DFT results

| Formula | Symmetry | Method | Result |
|---|---|---|---|
| ordered Hf0.5Zr0.5S2 | #15 | rev-vdW-DF2 | unit cell volume (24 atoms) 523.3 Å³ |
| Ta2Mo2GeSi7 | #44 | PBE | unit cell volume 346.3 Å³; number of formula units Z 2 |